First-principles data

Formula & Space group & Case & Functional & Result & lab value \\
\hline
tetragonal BeAs2 & I4_122 & - & r2SCAN+rVV10 & magnetic moment 0.00 Bohr magnetons per atom & - \\
LiZr3P4 & I4/mmm & - & linear response in PBEsol & EPC constant λ 0.35 & - \\
monoclinic Al8C3Si3 & Cm & - & SCAN & calculated band-gap energy 0.00 eV & - \\
α-tin monoxide & P4/nmm & - & HSE & calculated lowest direct bandgap 2.64 eV & smallest direct gap 2.27 eV \\
Sr2FeRhO6 & P4/mmm & double counting: fixed, kelvin: 600 & PBEsol+DMFT at 600 K with a fixed double counting & proportion of states on the magnetic ions at the poorer edge of the DMFT band gap, defined as 0 if the gap is absent or set by a broad band 0.0 % & - \\
rhombohedral SiCH6 & R3 & - & r2SCAN+D4 & density 0.85 g/cm^3; E_hull (compound itself excluded from the hull) 39 meV per atom & - \\
trigonal Sc2LuN3 & P-3m1 & (10-10) surface plane, 11.2 Å slab & WC & surface IP 3.60 eV & - \\
rhombohedral Bi2GeTe4 & R-3m & - & r2SCAN, of the electrons alone, at long wavelengths & optical birefringence 1.255; optical refractive index 5.064 & - \\